DFT results

crystal  functional  ideal work of separation (W_sep) [J/m^2]  minimum interfacial distance [Å]  interface dipole potential step ΔV [eV]
P63/mmc MnTe(10-12) on P21 AsS2(100)  r²SCAN+rVV10  0.62  2.44  -0.09